Computed values

| compound | space group | case | theory | isomer shift against Ru metal (Ru) [mm/s] | quadrupole coupling (Ru) [mm/s] | field gradient Vzz (Ru) [×10²¹ V/m²] | field gradient's asymmetry (Ru) |
|---|---|---|---|---|---|---|---|
| LuRu₃B₂ | P6/mmm, #191 | 99Ru Mössbauer spectrum | r2SCAN | -0.16 | -0.53 | -6.84 | 0.73 |
| Zr₄RuPd | Cmmm, #65 | 99Ru Mössbauer spectrum | r2SCAN | 0.10 | -0.41 | -5.34 | 0.06 |
| WRuPd | Cmcm | 99Ru Mössbauer spectrum | r2SCAN | 0.00 | -0.21 | -2.75 | 0.89 |
| Nb₄Ru₄Ir₅ | I4/m, #87 | 99Ru Mössbauer spectrum | r2SCAN | -0.04 | -0.23 | -3.01 | 0.38 |
| Y3RuSi3 | C2/m | 99Ru Mössbauer spectrum | r2SCAN | -0.29 | -0.30 | -3.90 | 0.90 |
| CaRuZn₃ | Cmcm, #63 | 99Ru Mössbauer spectrum | r2SCAN | -0.17 | -0.18 | -2.30 | 0.20 |
| ThRu₄As₁₂ | Im3̄, #204 | 99Ru Mössbauer spectrum | r2SCAN | -0.36 | 0.34 | 4.35 | 0.00 |